[r2SCAN] Y2Ir3Si (R-3m): shear modulus μ = 75.8 GPa, E-modulus = 201 GPa, Poisson's ratio = 0.32, ρ_calc = 12.5 g/cc, hydrostatic bulk modulus = 188 GPa, AU = 1.1
[r2SCAN] Sc7HfO4N4 (P4/mmm): shear modulus μ = 154 GPa, E-modulus = 373 GPa
[r2SCAN+rVV10] tantalum vanadium telluride Ta₂VTe₆ (C2/m): shear modulus μ = 20.4 GPa, E-modulus = 50.2 GPa, Poisson's ratio = 0.23, ρ_calc = 7.89 g/cc, hydrostatic bulk modulus = 27.3 GPa, AU = 2.0
[r2SCAN+rVV10] C₁₁H₁₀ClNO₂S (P-1): shear modulus μ = 5.2 GPa, E-modulus = 13.5 GPa, Poisson's ratio = 0.30, ρ_calc = 1.53 g/cc, hydrostatic bulk modulus = 10.4 GPa, AU = 3.4
[r2SCAN] barium cerium tantalum nitride Ba₂CeTa₂N₆ (I4/mmm): shear modulus μ = 67.3 GPa, E-modulus = 173 GPa, Poisson's ratio = 0.28, ρ_calc = 8.17 g/cc, hydrostatic bulk modulus = 128 GPa, AU = 1.1
[r2SCAN+U] Y3CoO6 (Cmc21): shear modulus μ = 59 GPa, E-modulus = 156 GPa
[r2SCAN] lanthanum palladium platinum silicide LaPd₂PtSi (P4mm): shear modulus μ = 41.5 GPa, E-modulus = 113 GPa, Poisson's ratio = 0.36, ρ_calc = 10.1 g/cc, hydrostatic bulk modulus = 131 GPa, AU = 0.50
[r2SCAN] manganese iron germanide Mn₄FeGe₃ (P-6c2): shear modulus μ = 57 GPa, E-modulus = 146 GPa
[r2SCAN] aluminum chromium sulfide AlCr₂S₄ (Fd-3m): shear modulus μ = 37.3 GPa, E-modulus = 98.2 GPa, Poisson's ratio = 0.32, ρ_calc = 3.40 g/cc, hydrostatic bulk modulus = 88.6 GPa, AU = 0.78
[r2SCAN] Au-Cu-Al compound Au₂CuAl (Fm-3m): shear modulus μ = 30 GPa, E-modulus = 84 GPa
[r2SCAN] BaYON (Pca2₁): shear modulus μ = 19.6 GPa, E-modulus = 53.9 GPa, Poisson's ratio = 0.38, ρ_calc = 5.07 g/cc, hydrostatic bulk modulus = 63.9 GPa, AU = 3.2
[r2SCAN+U+rVV10] manganese fluoride MnF₄ (P2₁/c): shear modulus μ = 21.1 GPa, E-modulus = 50.7 GPa, Poisson's ratio = 0.20, ρ_calc = 3.72 g/cc, hydrostatic bulk modulus = 25.4 GPa, AU = 1.1